Within r2SCAN, Y3Mn3Zn2N2 [R-3m, no. 166] is found to have a density of states within about 0.4 eV of the Fermi level of 0.417 states/eV per atom, a spin polarisation near the Fermi level of -11.45 % and a largest spin moment on one atom of 3.584 μB. Within PBEsol, Pb substituting for Pt in PtN2 [Pa-3] (1 in 16) is found to have a substitution energy of 3.04 eV. Within AMSET without the carriers' screening of phonons (r²SCAN's bands fitted to HSE06's, with spin-orbit coupling), Ga4SnTe9 [P4] (temperature: 600, bands: hse06, carriers: electrons, doping: 19) is found to have a mobility of electrons at 600 K by AMSET of 104 cm²/(V s), a mobility of electrons at 600 K by AMSET along the second-best axis of 86 cm²/(V s), a share of polar phonons in the pure crystal's scattering of electrons at 600 K of 99 %, a rate at which polar phonons scatter electrons in the pure crystal at 600 K of 66.9 per ps, a mobility with 10¹⁹ electrons per cm³ at 600 K by AMSET of 88 cm²/(V s) and a conductivity with 10¹⁹ electrons per cm³ at 600 K by AMSET of 141 S/cm. Sc3GaO6(21-34) surface [R-3, no. 148] was studied in G₀W₀@r²SCAN, with the vacuum from r²SCAN, where its surface electron affinity by G0W0 at the most stable face equals 0.49 eV and its surface ionisation energy by G0W0 at the most stable face equals 7.59 eV. C12H18O2S [C2] was studied in HSE06, where its calculated least direct gap equals 4.59 eV and its calculated band gap with spin-orbit coupling equals 4.59 eV. Ba2RuPdGa6 [R-3m, no. 166] was studied in r2SCAN, where its colour CIELAB (L*) equals 76, its colour CIELAB (a*) equals -1, its colour CIELAB (b*) equals -1 and its colour CIELAB (C*) equals 2. Ba2Cu(BO3)2 [C2/m, no. 12] was studied in r2SCAN, where its bulk modulus equals 73 GPa. Within r²SCAN+rVV10, Ba3NpS6 [R-3c, no. 167] is found to have an energy above hull of 83 meV/atom, a cohesive energy of 5.01 eV/atom, a density of 4.61 g/cm³ and a formation energy with spin-orbit coupling of -2.020 eV/atom. Sr2Ga3 [Fdd2, no. 43] was studied in r2SCAN, where its interband ε2 (0.5 eV) equals 53, its interband ε2 (0.75 eV) equals 34, its interband ε2 (1 eV) equals 35, its interband ε2 (1.25 eV) equals 32, its interband ε2 (1.5 eV) equals 29 and its interband ε2 (2 eV) equals 19. Ni4ZnAl(100) surface [C2/m, no. 12] (film thickness 15.3 Å) was studied in HISS, where its density of states within about 0.2 eV of the Fermi level equals 0.401 states/eV per atom. KBr·H2O [Pmma, no. 51] was studied in r²SCAN+rVV10, where its energy above hull equals 30 meV/atom, its cohesive energy equals 3.39 eV/atom and its density equals 2.26 g/cm³. Within r2SCAN, Co4Al2O9 [P-3c1, no. 165] is found to have a calculated least direct gap of 1.83 eV. Cu2ZnSiS2Se2 [Fmm2, no. 42] was studied in LDA, where its electron effective mass equals 0.15 m_e. Na2SrUF8 [I-4m2, no. 119] was studied in r²SCAN+U, where its field gradient Vzz (Sr) equals -1.67 ×10²¹ V/m², its field gradient's asymmetry (Sr) equals 0.08, its quadrupole coupling size (Sr) equals 12.3 MHz, its highest NQR line (Sr) equals 2.05 MHz, its field gradient Vzz (F) equals 3.31 ×10²¹ V/m² and its field gradient's asymmetry (F) equals 0.30. YScAl2O6 [I41/a, no. 88] was studied in r2SCAN, where its density equals 4.29 g/cm³, its energy above competing phases equals 26 meV/atom and its cohesive energy equals 6.84 eV/atom. Ti11O18 [P1, no. 1] was studied in r²SCAN+rVV10, where its volume equals 10.4 Å³/atom.